First-principles data

DFT-r2SCAN predicts that Cr1 Ni1 Pt1 V1 [Pmmm] has a distance to the convex hull of 52 meV/atom, a cohesive energy of the solid of 4.95 eV atom⁻¹, a Fermi-level density of states of 0.74 per eV per atom, a bare linear specific-heat coefficient γb of 6.96 mJ/(mol K²), a density of 11.36 g/cm^3 and a formation energy per atom including spin-orbit coupling of -0.328 eV atom⁻¹. DFT-r2SCAN gives Hf2 S3 [Cc] a distance to the convex hull of 3 meV/atom, a cohesive energy of the solid of 6.08 eV atom⁻¹, a Fermi-level density of states of 0.42 per eV per atom, a bare linear specific-heat coefficient γb of 4.95 mJ/(mol K²), a density of 7.55 g/cm^3 and a formation energy per atom including spin-orbit coupling of -1.758 eV atom⁻¹. r2SCAN+rVV10 predicts that melt-quenched amorphous C46Si35B11H8 (ρ = 2.698 g/cm³) (remark: a learned potential made the glass) has a phonon entropy Sph (T = 300 K) of 1.052 k_B per atom and a zero-point energy of 123 meV/atom. DFT-r2SCAN gives Al5 Ni4 Rh1 [P4/mmm] a distance to the convex hull of 11 meV/atom, a cohesive energy of the solid of 4.96 eV atom⁻¹, a Fermi-level density of states of 0.37 per eV per atom, a bare linear specific-heat coefficient γb of 8.8 mJ/(mol K²) and a density of 6.51 g/cm^3. r2SCAN+rVV10 gives GaCr2Te4 [Fd-3m] a distance to the convex hull of 31 meV/atom, a cohesive energy of the solid of 3.35 eV atom⁻¹, a Fermi-level density of states of 0.29 per eV per atom, a bare linear specific-heat coefficient γb of 4.76 mJ/(mol K²), a density of 6.01 g/cm^3 and a formation energy per atom including spin-orbit coupling of -0.405 eV atom⁻¹. PBEsol+DMFT predicts that Al5 Ti1 [C2/m] has an electronic heat capacity coefficient of 12.096 mJ/(mol K²). DFT-r2SCAN gives Cu1 Ga1 Si1 Ti1 [P4/nmm] a distance to the convex hull of 80 meV/atom, a cohesive energy of the solid of 4.40 eV atom⁻¹, a Fermi-level density of states of 0.53 per eV per atom, a bare linear specific-heat coefficient γb of 5.04 mJ/(mol K²) and a density of 6.13 g/cm^3. DFT-r2SCAN gives Te [P3121] (at 0.5 GPa) a lowest zone-center optical phonon frequency (negative if imaginary) of 85.75 cm⁻¹, a mean linear thermal expansivity at 300 K of 23.53 ×10⁻⁶ K⁻¹, a linear thermal expansion coefficient perpendicular to the c axis at 300 K of 37.05 ×10⁻⁶ K⁻¹, a c-axis coefficient of thermal expansion (CTE) at 300 K of -3.523 ×10⁻⁶ K⁻¹, an average Grüneisen parameter at 300 K of 1.065 and a heat capacity Cp at 300 K of 25.06 J/(mol K). In the lab, Te (P3121) at ambient pressure shows a Grüneisen parameter of 1.28 (thermodynamic). In the lab, Te (hexagonal, P3121) at ambient pressure shows a linear thermal expansion coefficient of 16.8 10⁻⁶/K (293 K) and a linear thermal expansion coefficient of 27.2 10⁻⁶/K (in the basal plane, 300 K). In the lab, Te (trigonal, P3121) at ambient pressure shows a linear thermal expansion coefficient of -1.6 10⁻⁶/K (single crystal, along c, 293 to 373 K) and a heat capacity of 25.73 J/(mol K). r2SCAN, harmonic, at constant volume predicts that F2 Mg1 O2 Sn1 [Pca21] has an isochoric heat capacity at 298 K from r2SCAN harmonic lattice dynamics of 116.4 J/(mol K). PBEsol+DMFT gives V4AgAuS8 [Cm] an electronic heat capacity coefficient of 37.23 mJ/(mol K²). r2SCAN+rVV10 predicts that In1 Mg1 Sb1 [Pnma] has a S_vib at 50 K of 28.2 J/(mol K), a S_vib at 100 K of 61.2 J/(mol K), a S_vib at 200 K of 105.9 J/(mol K), a S_vib at 298 K of 134.1 J/(mol K), a S_vib at 600 K of 185.4 J/(mol K) and a S_vib at 1000 K of 223.5 J/(mol K). DFT-r2SCAN predicts that Pd4Cu3Si [I4/mmm] has a distance to the convex hull of 31 meV/atom, a cohesive energy of the solid of 4.42 eV atom⁻¹, a Fermi-level density of states of 0.30 per eV per atom, a bare linear specific-heat coefficient γb of 5.60 mJ/(mol K²) and a density of 10.17 g/cm^3. DFT-r2SCAN predicts that B3 C1 Y2 [Pmm2] has a distance to the convex hull of 123 meV/atom, a cohesive energy of the solid of 6.25 eV atom⁻¹, a Fermi-level density of states of 0.22 per eV per atom, a bare linear specific-heat coefficient γb of 3.06 mJ/(mol K²) and a density of 5.42 g/cm^3. DFT-r2SCAN predicts that Ni5 Sc4 Zr1 [P4/mmm] has a distance to the convex hull of 28 meV/atom, a cohesive energy of the solid of 4.94 eV atom⁻¹, a Fermi-level density of states of 0.73 per eV per atom, a bare linear specific-heat coefficient γb of 17.2 mJ/(mol K²) and a density of 5.93 g/cm^3. DFT-r2SCAN gives Ag2CdGeO4 [I-4] a distance to the convex hull of 72 meV/atom, a cohesive energy of the solid of 3.77 eV atom⁻¹, a Fermi-level density of states of 0.018 per eV per atom, a bare linear specific-heat coefficient γb of 0.32 mJ/(mol K²) and a density of 6.93 g/cm^3. DFT-r2SCAN gives Al1 Bi2 Li3 [Ibam] a S_vib at 50 K of 40.8 J/(mol K), a S_vib at 100 K of 90.6 J/(mol K), a S_vib at 200 K of 168.0 J/(mol K), a S_vib at 298 K of 221.4 J/(mol K), a S_vib at 600 K of 321.6 J/(mol K) and a S_vib at 1000 K of 397.2 J/(mol K). DFT-r2SCAN gives a-Fe70Si20P5Zr5 (remark: a learned potential made the glass) a phonon entropy Sph (T = 300 K) of 3.32 k_B per atom and a zero-point energy of 41.4 meV/atom. DFT-r2SCAN predicts that Ag4 Sc1 Zr1 [P4/mmm] has a distance to the convex hull of 16 meV/atom, a cohesive energy of the solid of 3.71 eV atom⁻¹, a Fermi-level density of states of 0.30 per eV per atom, a bare linear specific-heat coefficient γb of 4.26 mJ/(mol K²) and a density of 8.40 g/cm^3. r2SCAN with the coupling to phonons predicts that MoRe [P42/mmc] has a linear specific heat coefficient at the r2SCAN level of 10.05 mJ/(mol K²). Measurements on Mo0.5Re0.5 (alloy) find a Sommerfeld coefficient of 4.4 mJ/(mol K²). DFT-r2SCAN gives Ag1 Ba4 O12 Sn3 [Im-3m] a distance to the convex hull of 84 meV/atom, a cohesive energy of the solid of 4.85 eV atom⁻¹, a Fermi-level density of states of 0.06 per eV per atom, a bare linear specific-heat coefficient γb of 2.8 mJ/(mol K²), a density of 7.07 g/cm^3 and a formation energy per atom including spin-orbit coupling of -2.105 eV atom⁻¹. DFT-r2SCAN gives Al1 Hf2 Ni6 [P-3m1] a distance to the convex hull of 94 meV/atom, a cohesive energy of the solid of 5.38 eV atom⁻¹, a Fermi-level density of states of 0.43 per eV per atom, a bare linear specific-heat coefficient γb of 9.09 mJ/(mol K²), a density of 10.39 g/cm^3 and a formation energy per atom including spin-orbit coupling of -0.462 eV atom⁻¹. DFT-r2SCAN gives Cu1 Ga1 La1 Ni1 Sn1 [P4/nmm] a distance to the convex hull of 8 meV/atom, a cohesive energy of the solid of 4.27 eV atom⁻¹, a Fermi-level density of states of 0.49 per eV per atom, a bare linear specific-heat coefficient γb of 5.80 mJ/(mol K²), a density of 7.70 g/cm^3 and a formation energy per atom including spin-orbit coupling of -0.559 eV atom⁻¹. DFT-r2SCAN predicts that Au3In2 (Au → Pd substitution at 6 of 12 Au sites) has a volume change relative to the constituent elements of -2.01 %, a formation energy of -0.385 eV/atom and an E_hull (compound itself excluded from the hull) of 0.018 eV/atom. DFT-r2SCAN predicts that Au2 Pd2 Zr1 [C2/m] has a distance to the convex hull of 0.0 meV/atom, a cohesive energy of the solid of 4.76 eV atom⁻¹, a Fermi-level density of states of 0.43 per eV per atom, a bare linear specific-heat coefficient γb of 5.10 mJ/(mol K²), a density of 13.68 g/cm^3 and a formation energy per atom including spin-orbit coupling of -0.629 eV atom⁻¹. PBEsol+DMFT predicts that Al1 Co2 Cu4 [C2/m] (under biaxial strain of -1% in the (001) plane) has an electronic heat capacity coefficient of 17.269 mJ/(mol K²). r2SCAN+U predicts that Y2NiRuO6 [P21/c] has a constant-volume heat capacity at 50 K of 24 J/(mol K), a constant-volume heat capacity at 100 K of 77 J/(mol K), a constant-volume heat capacity at 200 K of 156 J/(mol K), a constant-volume heat capacity at 298 K of 196 J/(mol K), a constant-volume heat capacity at 600 K of 234 J/(mol K) and a constant-volume heat capacity at 1000 K of 243 J/(mol K). DFT-r2SCAN gives Cm6HfO12 [R-3] a S_vib at 50 K of 0.30 k_B per atom, a S_vib at 100 K of 0.93 k_B per atom, a S_vib at 200 K of 2.13 k_B per atom, a S_vib at 298 K of 3.08 k_B per atom, a S_vib at 600 K of 4.99 k_B per atom and a S_vib at 1000 K of 6.48 k_B per atom. DFT-r2SCAN predicts that Ga2 Ir1 Sc1 [P21/m] has a distance to the convex hull of 26 meV/atom, a cohesive energy of the solid of 5.00 eV atom⁻¹, a Fermi-level density of states of 0.55 per eV per atom, a bare linear specific-heat coefficient γb of 5.16 mJ/(mol K²), a density of 9.36 g/cm^3 and a formation energy per atom including spin-orbit coupling of -0.790 eV atom⁻¹. r2SCAN+U predicts that Ir1 Ni2 O6 Zn1 [R3] has a S_vib at 50 K of 10 J/(mol K), a S_vib at 100 K of 41 J/(mol K), a S_vib at 200 K of 117 J/(mol K), a S_vib at 298 K of 186 J/(mol K), a S_vib at 600 K of 336 J/(mol K) and a S_vib at 1000 K of 457 J/(mol K). PBEsol+DMFT gives Pd2 Ti1 Zn3 [P4mm] an electronic heat capacity coefficient of 18.006 mJ/(mol K²). PBEsol+DMFT gives Cr1 Mo1 N4 Ru2 [P-6m2] an electronic heat capacity coefficient of 20.800 mJ/(mol K²). PBEsol+DMFT gives a (10-10) slab of Fe3 Ru1 Ta2 [P63/mmc] (film thickness 8.2 Å) an electronic heat capacity coefficient of 80.40 mJ/(mol K²).